DFT results

Ca3Ru2O7 [Cmc21] was studied in DFT (r2SCAN), where its volume of the unit cell equals 579.8 Å³ and its number of formula units Z equals 4.

Ga₂Ba₃O₅Br₂ [I4/mmm, #139] was studied in r²SCAN+rVV10, where its volume of the unit cell (Z = 2) equals 430.8 Å³ and its volume per atom equals 17.95 Å³.

AlYAg [P6₃/mmc, #194] was studied in DFT-PBEsol, where its volume of the unit cell equals 125.5 Å³, its number of atoms in the cell equals 6 and its volume per atom equals 20.92 Å³.

Within MACE-MPA-0 (machine-learned potential), LuY₂La₃Sb₃As₃ [Cm, #8] is found to have a volume of the unit cell (Z = 2) of 708.1 Å³.

Within PET-OMat-S (machine-learned potential), CrMo₂N [P6₃/mmc, #194] is found to have a volume of the unit cell (8 atoms) of 100.9 Å³.

IrOsTa₃B₂ [Amm2, #38] was studied in DFT-PBE, where its volume of the unit cell equals 185.5 Å³ and its number of atoms in the cell equals 14.

Ni₃Hf₃Sb₄ [I4̄3d, #220] was studied in r²SCAN+rVV10, where its volume of the unit cell (40 atoms) equals 732.0 Å³ and its volume per atom equals 18.30 Å³.

RaSnB₂O₆ [R3̄, #148] was studied in DFT (r2SCAN), where its volume of the unit cell (hexagonal axes) equals 401.4 Å³ and its number of atoms in the cell equals 30.